{"compound": "NiTe", "space_group": "No. 160", "method": "MACE-MPA-0 (machine-learned potential)", "cell volume (hexagonal axes) [Å³]": 348.3, "number of atoms in the cell": 18}
{"compound": "olivine-type Ca2SiS4", "method": "r2SCAN+rVV10", "unit cell volume [Å³]": 681.5, "number of formula units Z": 4}
{"compound": "Sn2TiS3Se3", "space_group": "P3m1", "method": "LDA", "conventional cell volume [Å³]": 195.6, "number of formula units Z": 1, "volume per atom [Å³]": 21.73}
{"compound": "Ga3CdBa", "space_group": "No. 119", "method": "r2SCAN", "conventional cell volume (Z = 2) [Å³]": 237.2, "volume per atom [Å³]": 23.72}
{"compound": "SnGaSrH", "space_group": "No. 156", "method": "PBE+D3", "cell volume V [Å³]": 88.74, "number of formula units Z": 1, "volume per atom [Å³]": 22.19}
{"compound": "WBi2Ba2K2TeO12", "space_group": "No. 10", "method": "r2SCAN", "unit cell volume [Å³]": 304.6, "number of formula units Z": 1}
{"compound": "NiMnAs2", "space_group": "No. 164", "method": "MACE-MPA-0 (machine-learned potential)", "remark": "not the ground state; doubtful: it relaxed to a cell whose proportions differ from the given one's by over 8%", "unit cell volume (Z = 1) [Å³]": 62.08}
{"compound": "CuV", "space_group": "No. 51", "method": "vdW-DF", "cell volume V (4 atoms) [Å³]": 52.54, "volume per atom [Å³]": 13.13}
{"compound": "GaScP2", "space_group": "P4/mmm", "method": "PBE", "volume of the unit cell [Å³]": 73.90, "number of atoms in the cell": 4}
{"compound": "RaGeAs2", "space_group": "P21/c", "method": "HSE06+D3", "cell volume [Å³]": 458.4, "number of atoms in the cell": 16}
{"compound": "Pb6TlS7", "space_group": "No. 148", "method": "r2SCAN", "unit cell volume (hexagonal axes, Z = 6) [Å³]": 2238}
{"compound": "TaHfSi", "space_group": "No. 129", "method": "PBEsol", "unit cell volume [Å³]": 104.4, "number of formula units Z": 2}